First-principles data

formula, space group, functional, result
jeppeite (potassium hexatitanate), C2/m, r2SCAN, electron polaron level below the CBM 0.77 eV; self-trapping energy of the electron polaron 0.33 eV; Ti-centered electron polaron level depth 0.77 eV
MgO6Sr2Te, C2/m, r2SCAN, electron polaron level below the CBM 1.88 eV; self-trapping energy of the electron polaron 0.31 eV; EST (electron localised on a metal or metalloid) 0.31 eV